hexagonal LiPd₂Bi₂ (P6̄m2, no. 187) / DFT (r2SCAN) / density: 10.66 g/cm³ / energy above competing phases: 91 meV/atom / cohesive energy: 3.17 eV/atom / states at Fermi level: 0.41 per eV per atom
monoclinic Sn₂SiS₄ (P2₁/c, no. 14) / r2SCAN+rVV10 shifted to the HSE06 gap / refractive index at long wavelengths: 2.74 / electronic permittivity: 7.50 / refractive index at 589 nm: 3.00 / birefringence at long wavelengths: 0.125 / birefringence at 589 nm: 0.174 / onset of direct absorption at 1 per μm: 2.77 eV
Y2Mn2B7C (Pmc21) / DFT (r2SCAN) / volume: 9.6 Å³ per atom
triclinic Mg₄HfGe₃O₁₂ (P1̄, no. 2) / MACE-MPA-0 (machine-learned potential) / formation energy: -2.45 eV per atom
monoclinic Ba₃Sn₂As₄ (C2/c, no. 15) / r2SCAN+rVV10 shifted to the HSE06 gap / theoretical onset above band gap: 0.32 eV / onset of direct absorption at 10 per μm: 1.88 eV / direct absorption at 589 nm: 13 per μm / efficiency of an ideal solar cell 0.5 μm thick by direct absorption: 23.4 %
orthorhombic thulium manganite / r2SCAN+U (remark: 4f levels left out) / energy above hull: 30 meV/atom / density: 8.20 g/cm³ / net moment without 4f moments: 4 μB per formula unit
tetragonal Sr₂Mn₂OS₂F₂ (I4/mmm, no. 139) / DFT-PBEsol / formation energy: -2.23 eV per atom
triclinic Ac₂NiNpO₈ (P1̄, no. 2), 237Np Mössbauer spectrum / DFT (r2SCAN) / isomer shift against NpAl2 (Np): -75 mm/s
tetragonal Zn₂SnSb₂ (I4cm, no. 108) / r2SCAN+rVV10 / states at the Fermi level: 0.22 per eV per atom
largely disordered HfTl on top of a-ZrO₂, with 4.5 O/nm² at the interface / DFT (r2SCAN) (remark: a learned potential made the glass) / work function of the parted electrode: 4.308 eV
orthorhombic Ti₃TaNb₂W₃Al₃ (Imm2, no. 44), +2% biaxial strain in the (001) plane / HISS+SOC / volume: 16.5 Å³ per atom
orthorhombic SrLaAuS₃ (Cmcm, no. 63) / MACE-MPA-0 (machine-learned potential) (remark: without LO-TO splitting) / highest zone-center phonon: 262 cm⁻¹
Gd2Cu(SO4)2(TeO3)2 (P-1), (001) surface, ending in Gd over O, from the bulk band edges / hybrid DFT (HSE06) / surface ionization energy: 8.01 eV
trigonal Cs₂Bi₂Ga₂O₇ (P3̄m1, no. 164) / DFT (r2SCAN) / energy above hull: 0.0 meV/atom / cohesive energy: 4.16 eV/atom / density: 5.69 g/cm³ / formation energy with spin-orbit coupling: -1.682 eV/atom
trigonal RbTlPaCl₆ (P3̄1c, no. 163) / r2SCAN+rVV10 / formation energy: -2.06 eV per atom
orthorhombic LiAgAl₂Sn₂Se₈ (Imm2, no. 44) / TASK / median energy of the optical transitions: 5.847 eV
ScMg2CSb (P4/mmm) / hybrid DFT (HSE06) / theoretical band gap with spin-orbit coupling: 0.00 eV
orthorhombic Ca₂Ni₃SnGe (Pmma, no. 51) / DFT (r2SCAN) / states at the Fermi level: 0.53 per eV per atom
Rb3Y3SnS8 (R-3m) / r2SCAN+rVV10 / formation energy: -1.83 eV per atom
tetragonal tungsten oxide tetrafluoride (I4, no. 79), F monovacancy (VF) / r2SCAN+rVV10 with HSE06 band edges / transition level above valence band (+1/0): 4.55 eV / transition level below conduction band (+1/0): 1.73 eV
orthorhombic CaNi₄Ir (Cmmm, no. 65) / DFT (r2SCAN) / magnetisation: 0.34 T / spin polarisation at Fermi level: -42 %
tetragonal Ba₂Zn₃Sn₄Ge (P4̄m2, no. 115) / DFT (r2SCAN) / interband ε2 (3 eV): 17 / interband ε2 (5 eV): 5.9
orthorhombic molybdenum disilicide (Cmcm, no. 63) / vdW-DF2 / density of states within about 0.2 eV of the Fermi level: 0.424 states/eV per atom
RbK3S2 (Pmc21) / r2SCAN+rVV10 / electron density of states mass: 0.33 m_e / effective density of conduction states at 300 K: 4.8e+18 per cm³ / distance to the next conduction band: 1.20 eV / hole mass: 4.1 m_e / hole density of states mass: 4.2 m_e / effective density of valence states at 300 K: 2.2e+20 per cm³